- zinc-blende ZnS: Stillinger-Weber (force field) volume of the unit cell (Z = 4) 158.0 Å³
- hexagonal Ti₄N₂AsSb [P6̄m2]: mBEEF volume of the unit cell 107.5 Å³, number of formula units Z 1
- hexagonal PbGe₅ [P6₃mc]: PBEsol volume of the unit cell 306.0 Å³, number of formula units Z 2
- cubic RuSn [P2₁3]: r²SCAN volume of the unit cell (Z = 4) 137.1 Å³